Simulation summary

Compound, Space group, System, Method, Seebeck coefficient at room temperature and a carrier concentration of 1e+18 cm⁻³ [μV K⁻¹], Seebeck coefficient at room temperature and a carrier concentration of 1e+19 cm⁻³ [μV K⁻¹], Seebeck coefficient at room temperature and a carrier concentration of 1e+20 cm⁻³ [μV K⁻¹], Seebeck coefficient at room temperature and a carrier concentration of 1e+21 cm⁻³ [μV K⁻¹]
ThSe2, Pnma, holes, HSE06 + spin-orbit coupling, 406, 226, 115, 48
K₂PdBr₄, P4/mmm, electron transport, HSE06 + spin-orbit coupling, -511, -315, -140, -37